Computed values

HSE run on ordered Zr0.5Hf0.5Pd in Cmmm, No. 65 finished: cell volume = 148.2 Å³, number of atoms in the cell = 8, volume per atom = 18.53 Å³
r2SCAN+D3(BJ) run on Cs2KNaOI2 in Immm, No. 71 finished: unit cell volume (Z = 2) = 517.2 Å³
r²SCAN run on M-type LuTaO4 in C2/c finished: volume of the conventional unit cell (Z = 4) = 283.9 Å³
r2SCAN-L run on MgCd3Nb4Bi4 in Amm2, No. 38 finished: unit cell volume = 559.7 Å³, number of formula units Z = 2
SevenNet-0 (machine-learned potential) run on Sc2BAlN4 in P3m1, No. 156 finished: cell volume (8 atoms) = 91.80 Å³
r2SCAN+rVV10 run on CsPrZnS3 in Cmcm finished: cell volume V (24 atoms) = 688.1 Å³
r²SCAN run on Na2O in Pnma, No. 62 finished: unit cell volume = 154.8 Å³, number of atoms in the cell = 12, volume per atom = 12.90 Å³
r2SCAN+rVV10 run on PrSnGe in Cmcm, No. 63 finished: unit-cell volume = 311.9 Å³, number of atoms in the cell = 12
GGA-PBE run on HfBeSi in P6_3/mmc, No. 194 finished: conventional cell volume (6 atoms) = 84.96 Å³
TM run on RuPtPdNi5 in P4/mmm finished: volume of the conventional unit cell (8 atoms) = 95.82 Å³, volume per atom = 11.98 Å³
r²SCAN run on NaLiSeO4 in I-4, No. 82 finished: unit cell volume (Z = 2) = 206.4 Å³
LDA run on Cd2Ga2O5 in P-3m1, No. 164 finished: unit cell volume (Z = 1) = 100.8 Å³, volume per atom = 11.20 Å³
r²SCAN run on LaAuAs in P63/mmc finished: conventional cell volume = 143.6 Å³, number of atoms in the cell = 6
r²SCAN run on Ca2Al3Si in R-3m, No. 166 finished: unit cell volume (hexagonal axes, Z = 3) = 362.9 Å³
r2SCANh run on La12BiSb3O28 in C2/m, No. 12 finished: cell volume (Z = 2) = 1330 Å³
GGA-PBEsol run on wurtzite MgTe finished: unit cell volume = 133.6 Å³, number of formula units Z = 2
revPBE0 run on TlMgRhI6 in P312, No. 149 finished: unit cell volume = 372.2 Å³, number of atoms in the cell = 9
r²SCAN run on Co2AuSn4 in R-3m, No. 166 finished: volume of the conventional unit cell (hexagonal axes, Z = 3) = 405.6 Å³
GGA-PBE run on In2O in Pn-3m, No. 224 finished: cell volume V = 135.7 Å³, number of formula units Z = 2, volume per atom = 22.61 Å³
SevenNet-l3i5 (machine-learned potential) run on Cs2PtAuO6 in Fm-3m, No. 225 finished: cell volume (40 atoms) = 622.6 Å³
PET-OMat-S (machine-learned potential) run on Gd2SeP in R-3m, No. 166 finished: unit-cell volume (hexagonal axes) = 291.9 Å³, number of formula units Z = 3
r²SCAN run on PbSi3 in P-4m2, No. 115 finished: volume of the unit cell (Z = 1) = 97.40 Å³, volume per atom = 24.35 Å³
HSE run on Mg3InN3 in P6_3/mmc, No. 194 finished: volume of the unit cell (Z = 2) = 204.2 Å³, volume per atom = 14.58 Å³
HSE run on PuSi in Pnma, No. 62 finished: volume of the unit cell (Z = 4) = 180.9 Å³